hybrid DFT (HSE06) predicts that Sn3As4 (P-43m) has a calculated Eg of 1.09 eV.
DFT (r2SCAN) gives Mn₈Fe₃Ni₅ (Pm3̄m) a calculated Eg of 0.00 eV.